Calculated properties

La2Cu3Si (space group P6_3/mmc), neutral vacancy on the copper sublattice, 36-atom supercell, elemental reference states by SOGGA (remark: doubtful: it includes the strain energy of another functional's geometry) -> defect formation energy 1.0 eV
Ba2SrCaP2O (space group Cmcm) by HSE06 -> energy difference ΔE with respect to the Immm ordered configuration -7.985 meV/atom
Ba2ZnSe2F2 (space group P-4m2), calculated at 300 K by r2SCAN -> third- to second-order force ratio F3/F2 in percent at classical thermal displacements 22, percentage of the inverse lifetime of heat-carrying phonons due to four-phonon collisions 7, coherence contribution to lattice thermal conductivity in percent 3
Fe2AuBr8 (space group C2/m) by r2SCAN+U+rVV10 -> hole effective mass along b 3.0 m0, effective mass of holes in the [10−1] direction 9.6 m0, effective mass of holes at 23° to the ab-plane normal 32 m0